Calculations on RaCaGe (Pnma) with DFT-r2SCAN yield a calculated density of 5.35 g/cm³, an energy relative to the most stable decomposition products of 23 meV atom⁻¹ and an energy of cohesion of 3.10 eV per atom.
In the lab, BiOF (zavaritskite, P4/nmm) shows a density of 9.21 g/cm³ (calculated from X-ray cell). With r2SCAN+D4, we obtain for BiOF (Cmcm) a calculated density of 9.50 g/cm³ and an energy relative to the most stable decomposition products of 43 meV atom⁻¹.
With r2SCAN+rVV10, we obtain for AcBrF2 (R-3m) a calculated density of 6.60 g/cm³, an energy relative to the most stable decomposition products of -12 meV atom⁻¹ and an energy of cohesion of 5.67 eV per atom.
With DFT-r2SCAN, we obtain for Hf<sub>2</sub>Ti<sub>3</sub>Ni<sub>2</sub>Os<sub>3</sub> (Cmcm) a calculated density of 12.77 g/cm³, an energy relative to the most stable decomposition products of 133 meV atom⁻¹, an energy of cohesion of 6.59 eV per atom and a Fermi-level density of states of 0.57 per eV per atom.
As measured, Cs2Sn2O3 (orthorhombic, Pnma) has a density of 4.84 g/cm³. Calculations on Cs<sub>2</sub>Sn<sub>2</sub>O<sub>3</sub> (Pmmn) with DFT (LDA) yield a calculated density of 5.45 g/cm³.
Calculations on LiCo<sub>2</sub>Sn (Fm-3m) with DFT-r2SCAN yield a calculated density of 7.97 g/cm³ and an energy of cohesion of 3.43 eV per atom.
With DFT-r2SCAN, we obtain for Ag<sub>2</sub>VO<sub>4</sub> (P-1) a calculated density of 5.71 g/cm³, an energy relative to the most stable decomposition products of 31 meV atom⁻¹ and an energy of cohesion of 4.47 eV per atom.
With r2SCAN+rVV10, we obtain for Mg<sub>2</sub>In<sub>2</sub>Se<sub>5</sub> (P1) a calculated density of 4.47 g/cm³ and an energy of cohesion of 3.49 eV per atom.
Experimentally, Cu2CdGeSe4 (I-42m) has a density of 5.45 g/cm³ (α, stannite type). Calculations on stannite Cu2CdGeSe4 (I-42m) with r2SCAN+rVV10 yield a calculated density of 5.73 g/cm³ and an energy of cohesion of 3.46 eV per atom.
With DFT-r2SCAN, we obtain for HfCo<sub>3</sub> (P-4m2) a calculated density of 11.24 g/cm³, an energy of cohesion of 5.35 eV per atom and a Fermi-level density of states of 0.69 per eV per atom.
When Li3Sb (P63/mmc) is measured, the density is 2.98 g/cm³ (α, from unit cell). With DFT-PBE, we obtain for hexagonal Li<sub>3</sub>Sb (P6<sub>3</sub>/mmc) a calculated density of 3.00 g/cm³, an energy relative to the most stable decomposition products of -73 meV atom⁻¹ and an energy of cohesion of 2.52 eV per atom.
With DFT-r2SCAN, we obtain for LiTi<sub>3</sub>C<sub>2</sub> (P6<sub>3</sub>/mmc) a calculated density of 3.50 g/cm³, an energy of cohesion of 5.78 eV per atom and a Fermi-level density of states of 0.33 per eV per atom.
With DFT-r2SCAN, we obtain for SrZnGe (P6<sub>3</sub>/mmc) a calculated density of 5.08 g/cm³, an energy of cohesion of 2.99 eV per atom and a Fermi-level density of states of 0.282 per eV per atom.
With r2SCAN+rVV10, we obtain for MgSn<sub>2</sub>(BO<sub>3</sub>)<sub>2</sub> (R-3) a calculated density of 4.25 g/cm³, an energy relative to the most stable decomposition products of 33 meV atom⁻¹ and an energy of cohesion of 5.80 eV per atom.
With r2SCAN+rVV10, we obtain for CsRbO (P4/nmm) a calculated density of 4.98 g/cm³ and an energy of cohesion of 2.62 eV per atom.
Calculations on Ba3Nb8O13 (Cmmm) with r2SCAN+rVV10 yield a calculated density of 7.06 g/cm³, an energy relative to the most stable decomposition products of 36 meV atom⁻¹, an energy of cohesion of 6.82 eV per atom and a Fermi-level density of states of 0.27 per eV per atom.